DFT results

HSE06 hybrid DFT gives an In–Li defect pair (In_Hf–Li_i) in monoclinic HfO2 in P21/c (remark: some electrons of In_Hf–Li_i(-2) may be the host's own) a (0/2-) transition level above the valence band of 5.54 eV and a (0/2-) transition level below the conduction band of 0.15 eV.
HSE06 hybrid DFT gives a missing Te atom (VTe) in Nb3Sb2Te5 in I-43m (8c site (0.34, 0.34, 0.34)) a (2+/+) double donor level above the valence band of 0.17 eV, a (2+/+) double donor level below the conduction band of 1.08 eV, a (+/0) donor level above the valence band of 0.57 eV, a donor ionization energy (+/0) of 0.68 eV, an acceptor ionization energy (0/-) of 0.89 eV and a (0/-) acceptor level below the conduction band of 0.36 eV.
r2SCAN+rVV10 with HSE06 band edges gives F on the O site (FO) in PbOHCl in C2/m (remark: further charges may be stable) a (+/-) transition level above the valence band of 2.85 eV and a (+/-) transition level below the conduction band of 0.93 eV.
r2SCAN meta-GGA gives a Cl–N defect pair (ClO–NO) in alpha-Al2O3 (remark: Cl_O–N_O(+4) may not be converged; the host may rearrange around Cl_O–N_O(+4)) a (4+/2+) transition level above the valence band of -0.19 eV.